Calculated properties

formula  space group  theory  real part of the dielectric function at 633 nm  imaginary part of the relative permittivity at 633 nm
Y2Rh2O7  Fd-3m  r²SCAN  5.7  0.37
orthorhombic Ta3Cu  Cmmm  r²SCAN  -11  15
monoclinic La2Rh2Cu  C2/c  r²SCAN  2.9  22
La2Au4InSn3  P-4m2  r²SCAN  -2.0  23
tetragonal ScAl2Si  I4/mmm  r²SCAN  3.5  29
cubic Os3Sn7  Im-3m  r²SCAN  8.0  8.6
monoclinic Ca3MgN2  C2/m  r2SCAN+rVV10  5.9  2.7
orthorhombic CaAuZnAl2  Imm2  r²SCAN  -8.9  18
tetragonal Co4Cu  I4/m  r²SCAN  -7.9  18
Zn7GaAl4  P-3m1  r²SCAN  -35  28
rhombohedral RbUSeS  R3m  r2SCAN+rVV10  3.3  1.2
La4Pd12P  I4mm  r²SCAN  8.3  15